{"formula": "In5PSb4", "sg": "No. 160", "xc": "DFT (PBEsol)", "density of states within about 0.2 eV of the Fermi energy [states/eV per atom]": 0.047}
{"formula": "Rb2NaWF6", "sg": "Fm-3m", "xc": "r2SCAN+U", "saturation magnetisation μ_0M_s [T]": 0.22}